Simulation summary

At the r2SCAN level, Ca2P2O7·2H2O (P-1, No. 2) shows a vibrational entropy (50 K) of 14 J/(mol K), a vibrational entropy (100 K) of 60 J/(mol K), a vibrational entropy (200 K) of 162 J/(mol K), a vibrational entropy (298 K) of 248 J/(mol K), a vibrational entropy (600 K) of 452 J/(mol K) and a vibrational entropy (1000 K) of 632 J/(mol K).

At the r2SCAN level, InAl3N4 (Cm) shows a vibrational entropy (50 K) of 4.0 J/(mol K), a vibrational entropy (100 K) of 18.4 J/(mol K), a vibrational entropy (200 K) of 60.8 J/(mol K), a vibrational entropy (298 K) of 104.8 J/(mol K), a vibrational entropy (600 K) of 213.6 J/(mol K) and a vibrational entropy (1000 K) of 308.0 J/(mol K).

According to r2SCAN, Pu3BiNa4S8 (R-3m, No. 166) has a vibrational entropy (50 K) of 67 J/(mol K), a vibrational entropy (100 K) of 200 J/(mol K), a vibrational entropy (200 K) of 416 J/(mol K), a vibrational entropy (298 K) of 563 J/(mol K), a vibrational entropy (600 K) of 834 J/(mol K) and a vibrational entropy (1000 K) of 1037 J/(mol K).

According to r2SCAN, 2H-copper(I) aluminate (CuAlO2) (P6_3/mmc, No. 194) has a vibrational entropy (50 K) of 3.6 J/(mol K), a vibrational entropy (100 K) of 14.8 J/(mol K), a vibrational entropy (200 K) of 40.4 J/(mol K), a vibrational entropy (298 K) of 64.4 J/(mol K), a vibrational entropy (600 K) of 121.6 J/(mol K) and a vibrational entropy (1000 K) of 169.2 J/(mol K). Experiment gives CuAlO2 (R-3m) a standard entropy of 67 J/(mol K) (298 K).